First-principles data

When triclinic Y₄Al₄O₁₁ (No. 1) is calculated with r2SCAN+rVV10, the volume is 10.6 Å^3/atom.
We ran HISS on tetragonal Mg₄Ag₄Bi₃Sb (No. 107) and found that its volume is 23.3 Å^3/atom.